Simulation summary

HSE predicts that NaCdBi in F-43m, No. 216 has a volume of the unit cell of 360.8 Å³ and a number of formula units Z of 4.

r²SCAN gives Zr2P in P-62m a volume of the unit cell of 167.8 Å³ and a number of atoms in the cell of 9.

r²SCAN predicts that NaGaTe2 in P-3m1 has a unit cell volume of 110.1 Å³, a number of formula units Z of 1 and a volume per atom of 27.51 Å³.

MACE-MPA-0 (machine-learned potential) gives La2CoLiC in P4/mmm a unit cell volume of 103.7 Å³, a number of atoms in the cell of 5 and a volume per atom of 20.75 Å³.

HSE predicts that Ba2MnO3 in C2/c, No. 15 has a unit cell volume (Z = 8) of 853.4 Å³.

MACE-MPA-0 (machine-learned potential) gives HfGa in P-6m2, No. 187 a unit-cell volume (2 atoms) of 39.26 Å³ and a volume per atom of 19.63 Å³.

PET-OMAD-S (machine-learned potential) predicts that NaGeAs in P63mc, No. 186 has a volume of the unit cell of 139.5 Å³ and a number of formula units Z of 2.

r2SCAN+D4 gives SiAsH5 in Cmc21 a unit-cell volume of 416.9 Å³ and a number of atoms in the cell of 28.

GGA-PBEsol gives SnZnHg2S4 in P-42m, No. 111 a unit cell volume of 201.9 Å³ and a number of atoms in the cell of 8.

r2SCAN+rVV10 predicts that FeSc2Te4 in Pm has a conventional cell volume of 202.4 Å³ and a number of formula units Z of 1.

r²SCAN gives Mg4Al in Immm a cell volume V (10 atoms) of 211.2 Å³.

PET-OMAD-S (machine-learned potential) predicts that Pb2SeS in P4/mmm has a volume of the unit cell of 108.4 Å³, a number of formula units Z of 1 and a volume per atom of 27.11 Å³.

PBE0 gives alpha-hexaboron monoxide a volume of the unit cell (hexagonal axes) of 304.9 Å³ and a number of atoms in the cell of 42.

LDA gives In3Al3P5Bi in P3m1 a volume of the conventional unit cell of 285.7 Å³ and a number of formula units Z of 1.

rMS-RPBEl predicts that ZrNiSi in P4/nmm, No. 129 has a conventional cell volume (Z = 2) of 90.74 Å³.

r²SCAN predicts that TaNiAl in F-43m has a unit cell volume (Z = 4) of 189.0 Å³.

PET-OMat-S (machine-learned potential) predicts that RuNiSi in F-43m, No. 216 has a cell volume V (Z = 4) of 167.7 Å³.

LDA predicts that MgNi2Ga in Fm-3m, No. 225 has a volume of the unit cell (16 atoms) of 193.2 Å³.

HSE gives Pt4Ag2Se5S in Cm, No. 8 a unit cell volume of 500.2 Å³, a number of formula units Z of 2 and a volume per atom of 20.84 Å³.

r2SCAN+U gives CrMoO4Cl in C2/m, No. 12 a conventional cell volume of 460.0 Å³, a number of atoms in the cell of 28 and a volume per atom of 16.43 Å³.

revPBE+D3 predicts that KEuGeS4 in P21 has a cell volume V (Z = 2) of 346.6 Å³.

r2SCAN+rVV10 gives Rb2ZrSe3 in Cmcm, No. 63 a volume of the unit cell of 814.6 Å³ and a number of formula units Z of 4.

vdW-DF3-opt2 predicts that TiMo2Cu in P4mm, No. 99 has a cell volume (Z = 1) of 58.60 Å³.

r²SCAN gives Ag2SeO4 in Fddd a cell volume V of 825.4 Å³, a number of atoms in the cell of 56 and a volume per atom of 14.74 Å³.

GGA-PBEsol predicts that ordered Ge0.5Sn0.5O2 in Pmmm, No. 47 has a volume of the conventional unit cell (12 atoms) of 130.7 Å³ and a volume per atom of 10.89 Å³.

GGA-PBEsol predicts that Cs2TiCl2Br4 in I4/mmm, No. 139 has a unit-cell volume (18 atoms) of 577.7 Å³.

r²SCAN gives InMoN2 in P-3, No. 147 a cell volume (Z = 12) of 605.8 Å³.

r2SCAN+U+rVV10 predicts that CsLiCoBr4 in P21/m, No. 11 has a conventional cell volume (Z = 2) of 429.7 Å³.

r²SCAN gives MnSeS in Pmn21, No. 31 a unit cell volume (6 atoms) of 123.2 Å³.

r²SCAN gives ordered NiSn0.5Ge0.5 in Pbcm, No. 57 a volume of the unit cell of 243.0 Å³, a number of atoms in the cell of 16 and a volume per atom of 15.19 Å³.

r²SCAN gives U6C5As3 in C2/m, No. 12 a conventional cell volume (28 atoms) of 515.5 Å³.

GGA-PBEsol gives aluminium (Al) a volume of the conventional unit cell (4 atoms) of 64.61 Å³ and a volume per atom of 16.15 Å³.